First-principles data

Q: What does r²SCAN+rVV10 shifted to the HSE06 gap give for C<sub>16</sub>H<sub>18</sub>N<sub>2</sub>O<sub>9</sub> [P1]?
A: The refractive index n at 24° from [100] (λ = 589 nm) is 1.50, the n at 589 nm along the indicatrix axis 15° from the crystallographic c axis is 1.89 and the refractive index for 589 nm light polarised at an angle of 33° to the b-axis is 1.97.